Crystal  Symmetry  System  Method  Remark  Result
ordered SrCaMg0.5Cd0.5P2  Cm  +1% [100] uniaxial strain  r2SCAN  -  hole mass (harmonic mean over directions) 0.455 m_e; energy relative to the unstrained cell 0.516 meV/atom; uniaxial stress, positive in tension 0.686 GPa
PbCd4Te5  R3m  -  PBEsol  -  hole mass (harmonic mean over directions) 0.556 m_e
CsCl-type calcium oxide  -  under 2 GPa pressure  rSCAN  -  hole mass (harmonic mean over directions) 0.739 m_e
SrSn3Ti4O12  Amm2  under 12 GPa pressure  PBEsol  -  hole mass (harmonic mean over directions) 0.503 m_e
Cd3As2O8  P-1  -  LDA  -  hole mass (harmonic mean over directions) 1.698 m_e
YAl2GaN4  Pm  -  r²SCAN+SOC  -  hole mass (harmonic mean over directions) 2.312 m_e
HfSn2PtSe8  P2/m  -  r²SCAN+D3(BJ)  -  hole mass (harmonic mean over directions) 0.483 m_e
SrCaNI  P-3m1  -  PBEsol  doubtful  hole mass (harmonic mean over directions) 3.941 m_e